DFT results

[AMSET (on r²SCAN's bands)] ilmenite-type zinc metagermanate: photodiode electron mobility μn = 205.6 cm²/Vs, hole drift mobility in the photodiode = 5.9 cm²/Vs
[AMSET (on r²SCAN's bands)] tetragonal ordered CdSe0.25S0.75 (P-4m2), wavelength: 405, thickness: 500, diameter: 20, bias: 1.2, gap: HSE06, bands: semilocal: photodiode electron mobility μn = 317.9 cm²/Vs, hole drift mobility in the photodiode = 17.4 cm²/Vs
[AMSET (on r²SCAN's bands)] Al2CTe (Pna21), wavelength: 405, thickness: 400, diameter: 20, bias: 0.8, gap: HSE06, bands: semilocal: photodiode electron mobility μn = 248.0 cm²/Vs, hole drift mobility in the photodiode = 40.9 cm²/Vs
[AMSET (on HSE06's bands)] CdGa4Sb4Se (R3m), wavelength: 940, thickness: 600, diameter: 5, bias: 1.2, gap: HSE06, bands: hse06, hole mobility: 270 (remark: with an input set by hand): photodiode electron mobility μn = 7299.1 cm²/Vs